DFT results

DFT-r2SCAN run on Ti2Ni3Si [P63/mmc], (10-10) surface finished: surface energy = 2.5 J/m^2
r2SCAN+rVV10 run on IrFeSr2 [R3m] finished: partial DOS of Sr 4d states at EF per eV and Sr atom = 0.43, partial DOS of Fe 3d states at EF per eV and Fe atom = 0.49, partial DOS of Ir 5d states at EF per eV and Ir atom = 0.25
DFT-r2SCAN run on HgLa2O2 [I4/mmm] finished: ρ = 7.60 g/cm³, energy relative to the most stable decomposition products = -15 meV/atom, cohesive energy of the solid = 5.47 eV atom⁻¹, total DOS at the Fermi energy = 0.59 per eV per atom
r2SCAN with HSE06 band edges run on CaHfS3 [Pnma], Li on Ca's site, in the growth that favours it most (remark: further charges may be stable) finished: defect formation energy E^f for a mid-gap Fermi level = 0.55 eV
DFT-r2SCAN run on dicalcium silicate (Ca2SiO4) [Cm] finished: shear modulus = 42 GPa, modulus of elasticity = 111 GPa; vs experimental value: Ca2SiO4 (phase not stated): Young's modulus = 140 GPa
MS2 run on chalcopyrite CuAlS2 [I-42d] finished: isotropic modulus of rigidity = 36.6 GPa, isotropic modulus of elasticity E = 96.5 GPa, orientation-averaged Poisson's ratio = 0.318, single-crystal elastic constant C11 = 117 GPa, single-crystal elastic constant C12 = 70.7 GPa, single-crystal elastic constant C13 = 74.2 GPa
DFT-r2SCAN run on Ag0.1Cu0.9AlO2 [R-3m], random alloy finished: ΔE_mix = 4.9 meV/atom, alloy interaction parameter = 0.220 eV per shared site, ρ = 5.27 g/cm³, excess volume relative to Vegard's law = 0.0 %
r2SCAN+rVV10 run on CaLa6OsI12 [R-3] finished: average volume per atom = 42 Å^3/atom
DFT-r2SCAN run on ScPbSnI7 [Cm] (remark: doubtful) finished: CBM effective mass = 1.23 mₑ
DFT-r2SCAN run on GdLa7O12 [I2_12_12_1], T = 300 K finished: intragranular κ_lat along the a axis (grain size 100 nm) = 3.4 W/mK, b-axis lattice thermal conductivity of a single 100 nm grain = 3.3 W/mK, lattice thermal conductivity along the c axis within a single 100 nm grain = 3.2 W/mK
DFT-r2SCAN run on BeZn2O3 [Imm2], T = 600 K finished: phonon frequency at 50% of cumulative κ_lat (grain size 100 nm) = 106 cm^-1, phonon frequency at 90% of cumulative κ_lat (grain size 100 nm) = 375 cm^-1
r2SCAN + spin-orbit coupling run on Pt2Rh5Fe [I4/mmm] finished: mL(Pt) with spins along the c direction = -0.003 μB
DFT-r2SCAN run on Cu8Ge [I4/mmm] finished: shear modulus = 47.6 GPa, modulus of elasticity = 130 GPa, ν = 0.36, ρ = 9.06 g/cm³, incompressibility K = 156 GPa, universal anisotropic index = 2.3
DFT-HSE06 run on Aurivillius-phase W2Bi2O9 [Pbcn], interstitial O (O_i) finished: ε(0/+1) − Ev = 1.08 eV, Ec − ε(0/+1) = 2.48 eV, ε(-2/0) − Ev = 2.18 eV, Ec − ε(-2/0) = 1.39 eV
r2SCAN+U run on VGa2ZnO6 [C2/c] finished: linear pressure coefficient of Eg = 7.8 meV/GPa, theoretical hydrostatic deformation potential of the gap (dE_g/dlnV) = -0.97 eV, theoretical volume deformation potential of the minimum direct band gap = -0.94 eV, logarithmic volume derivative of the magnetic moment = 0.05, incompressibility K = 125 GPa
DFT-r2SCAN run on RbZn4SbO7 [P63mc] finished: 4p orbital population per Rb atom (occupied states) = 6.0, DOS-weighted average of E − E_VBM over occupied Rb 4p states = -8.86 eV, 3d orbital population per Zn atom (occupied states) = 9.9, DOS-weighted average of E − E_VBM over occupied Zn 3d states = -4.40 eV, 5s orbital population per Sb atom (occupied states) = 0.7, DOS-weighted average of E − E_VBM over occupied Sb 5s states = -8.28 eV
DFT-r2SCAN run on GaMnCu2 [Fm-3m] finished: formation enthalpy = -0.1 eV atom⁻¹
r2SCAN with HSE06 band edges run on Ag4P2S7 [C2/c], S-site Cl (Cl_S), Wyckoff position 8f (0.0, 0.37, 0.6), at the chemical potential limit most favorable to the defect finished: defect formation energy E^f for a mid-gap Fermi level = 1.31 eV
DFT (LDA) run on VMoSi2C4 [P3m1] finished: average DOS within approximately ±0.2 eV of the Fermi level = 0.450 states/eV per atom
DFT-r2SCAN run on Mg2ZnP2 [P3m1] finished: formation enthalpy = -0.6 eV atom⁻¹
DFT-HSE06 run on CuB2SnO6 [P-1], neutral B vacancy (V_B), 30-atom supercell (remark: doubtful) finished: theoretical maximum bandgap in the neighbourhood of the Fermi energy = 1.816 eV, theoretical HOMO-LUMO energy gap ΔEHL = 1.816 eV, total magnetic moment per cell = 2 μB, maximum site-projected spin moment = 0.875 μB
r2SCAN+rVV10 run on AuBa3As [C2/m] finished: density of states at the Fermi energy = 0.60 per eV per atom
r2SCAN with HSE06 band edges run on Nb3In/α-Ga2O3(11-20) interface (remark: this method failed its lab check) finished: electron Schottky barrier = 0.51 eV, hole Schottky barrier = 4.11 eV
DFT-r2SCAN run on AuPtNi2Sc4 [R-3m] finished: EFG Vzz (Ni) = -0.17 ×10²¹ V/m², electric field gradient asymmetry η at the nickel nucleus = 0.00, Ni quadrupolar coupling constant CQ (absolute value) = 0.669 MHz, highest Ni NQR frequency = 0.335 MHz
r2SCAN+rVV10 with HSE06 band edges run on ordered AlSb0.75As0.25 [P-43m], Al-site Mg (Mg_Al), growth conditions most conducive to defect formation finished: defect formation energy E^f for a mid-gap Fermi level = 0.42 eV
r2SCAN+rVV10 with HSE06 band edges run on cubic Ge(100) on top of tetragonal Hg2GeSe4(001) finished: valence band lineup (Ge measured from Hg2GeSe4) = 0.714 eV, conduction band lineup (Ge measured from Hg2GeSe4) = 0.264 eV
DFT-HSE06 run on PdBaGe2Si [I4mm] finished: theoretical bandgap energy = 0.0 eV
r2SCAN + spin-orbit coupling run on SrSb2B4O12 [C2/c] finished: VB spin splitting = 0.00 meV, linear spin-splitting coefficient for holes = 0.00 eV Å, spin splitting ΔCB = 0.00 meV, conduction-band spin-splitting constant α = 0.00 eV Å
DFT-PBEsol run on Al5GaP5As [Cm], (001) plane strained biaxially by -1% finished: frequency of the lowest Γ-point optical mode (negative values denote imaginary frequencies) = 78.03 cm^-1, mean high-frequency relative permittivity = 8.867, directionally averaged long-wavelength refractive index = 2.978
DFT-r2SCAN run on K3VMo3O13·2H2O [C2/m] finished: average QTAIM atomic volume of K = 19.7 Å³, average QTAIM atomic volume of V = 6.5 Å³, average QTAIM atomic volume of Mo = 9.2 Å³, average QTAIM atomic volume of O = 15.6 Å³, average QTAIM atomic volume of H = 2.0 Å³
DFT-r2SCAN run on oxide argyrodite Li6PO5Br, neutral interstitial O (O_i), 52-atom supercell finished: total magnetic moment per cell = 2 μB, maximum site-projected spin moment = 1.407 μB
mBEEF run on Hg2BeSSe2 [Cmc2_1] finished: formation enthalpy = -0.4 eV atom⁻¹